First-principles data

Within r²SCAN, AtF₆Tl [Cmme] is found to have a unit cell volume (32 atoms) of 552.6 Å³.